First-principles data

Ge₇C in Cm was studied in PBEsol, where its cell volume equals 315.7 Å³ and its number of formula units Z equals 2. ZrPtS₄ in P2/c was studied in PET-OMAD-S+D3(BJ) (machine-learned potential), where its unit-cell volume (12 atoms) equals 224.0 Å³. Within r2SCAN, La₃NbO₇ in Cmcm is found to have a unit cell volume (44 atoms) of 658.7 Å³. krypton (Kr) in P6₃/mmc was studied in MACE-MPA-0+D3(BJ) (machine-learned potential), where its cell volume V equals 100.7 Å³ and its number of atoms in the cell equals 2. Within r2SCAN, Ba4ZrTi3O12 in I4mm is found to have a volume of the conventional unit cell of 534.8 Å³ and a number of atoms in the cell of 40. β-silicon carbide was studied in LDA, where its unit cell volume equals 80.94 Å³, its number of atoms in the cell equals 8 and its volume per atom equals 10.12 Å³. Ta2Ti2C3 in R3m was studied in HSE06, where its volume of the unit cell (hexagonal axes) equals 248.3 Å³ and its number of formula units Z equals 3. W₅MnC₆ in P-62m was studied in r2SCAN, where its unit-cell volume equals 120.8 Å³, its number of formula units Z equals 1 and its volume per atom equals 10.07 Å³. Within r2SCAN, Ir₅CuGa₆ in P2/m is found to have a unit cell volume of 167.0 Å³ and a number of atoms in the cell of 12. Ge₆SiC in Pm was studied in PET-OMAD-S (machine-learned potential), where its volume of the unit cell (8 atoms) equals 154.5 Å³. MoCuAl₁₀ in R-3 was studied in EAM (force field), where its cell volume V (hexagonal axes) equals 593.1 Å³ and its number of atoms in the cell equals 36. Within PET-MAD-S 1.6 (machine-learned potential), Ga₆AlP₇ in R3m is found to have a unit-cell volume (hexagonal axes) of 850.9 Å³, a number of atoms in the cell of 42 and a volume per atom of 20.26 Å³.